Simulation summary

At the r2SCAN meta-GGA level, tetragonal La-Au-In compound LaAu₃In₄ (P4/mmm) shows a mean Bader charge on lanthanum atoms of 1.68 e, a mean Bader charge on gold atoms of -1.16 e and a mean Bader charge on indium atoms of 0.45 e.
At the r2SCAN meta-GGA level, tetragonal Ca-Mg-In compound CaMgIn₂ (P4/mmm) shows a Mg quadrupolar coupling magnitude of 0.698 MHz, a highest Mg NQR frequency of 0.209 MHz, a V_zz(In) of -4.47 ×10²¹ V/m², an In quadrupolar asymmetry parameter η_Q of 0.00, an In quadrupolar coupling magnitude of 83.5 MHz and a highest In NQR frequency of 13.9 MHz.
According to r2SCAN with HSE06 band edges, K on Ba's site in Ba2LaTaO6 (P21/c) has an unpaired electron number in the q = +1 state of 0.00, an unpaired electron number in the q = 0 state of 1 and an unpaired electron number in the q = -1 state of 0.00.
According to r2SCAN+rVV10, Pm-3m LuMg(110) on Fm-3m PbSe(110) has a shortest distance across the interface of 2.55 Å.
According to HSE06 hybrid DFT, triclinic C₈H₇F₃O₆PbS (P1̄) has a theoretical E_g^dir of 3.35 eV, a theoretical band gap with SOC of 3.27 eV and a theoretical lowest direct bandgap including spin-orbit interaction of 3.33 eV.
At the r2SCAN+rVV10 level, F-43m GaP(100) on I-42d ZnGeAs2(100), fit 3 (remark: not checked against measurements) shows an E_v(GaP) - E_v(ZnGeAs₂) of -0.56 eV and an E_c(GaP) - E_c(ZnGeAs₂) of 0.63 eV.
According to r2SCAN+rVV10 with HSE06 band edges, the potassium self-interstitial in cubic K₂Te (potassium telluride) (Fm3̄m) (optimal growth conditions for forming the defect) has a defect formation energy with E_F halfway between the VBM and CBM of -0.79 eV.
At the r2SCAN+rVV10 level, C8H20NiO4P2S4 (P21/c) shows a V_zz(Ni) of -20.5 ×10²¹ V/m², a Ni quadrupolar asymmetry parameter η_Q of 0.08, a Ni quadrupolar coupling magnitude of 80.3 MHz, a highest Ni NQR frequency of 40.2 MHz, a V_zz(P) of -2.45 ×10²¹ V/m² and a P quadrupolar asymmetry parameter η_Q of 0.35.
At the HISS+SOC level, monoclinic BiTeO₄ (Cc) shows a theoretical largest gap near E_F of 4.235 eV and a theoretical energy of the lowest unoccupied state relative to the highest occupied state of 4.235 eV.
At the r2SCAN+U level, orthorhombic Li₂Ti₂(PO₄)₃ (Pbcn) shows a mean Li Bader volume of 3.2 Å^3, a mean Ti Bader volume of 7.4 Å^3, a mean P Bader volume of 2.8 Å^3 and a mean O Bader volume of 16.2 Å^3.
At the r2SCAN+rVV10 level, rhombohedral Ag-Au-Bi compound AgAuBi₆ (R3̄) shows an average interband ε₂ between 800 and 2500 nm of 76.
At the vdW-DF-cx level, orthorhombic K₂AgVS₄ (potassium silver vanadium sulfide) (Fddd) shows a theoretical E_g^dir of 1.40 eV.
At the r2SCAN+rVV10 level, triclinic C₈H₆N₂O₅W (P1̄) shows a formation enthalpy of -0.41 eV atom⁻¹.
According to PET-OMAD-S (machine-learned potential), tetragonal Ta-Cd compound Ta₈Cd (I4/mmm) has a formation enthalpy of 0.10 eV atom⁻¹.
According to r2SCAN meta-GGA, orthorhombic HfCr₂CP (Cmcm) has a hafnium 5d density of states at the Fermi energy per eV per hafnium atom of 0.41, a chromium 3d density of states at the Fermi energy per eV per chromium atom of 0.73, a carbon 2p density of states at the Fermi energy per eV per carbon atom of 0.063 and a phosphorus 3p density of states at the Fermi energy per eV per phosphorus atom of 0.075.
At the the single-layer tool (HSE06, on r2SCAN+D4's structure) level, orthorhombic SiAs₂ shows an isolated monolayer bandgap (HSE06) of 2.09 eV.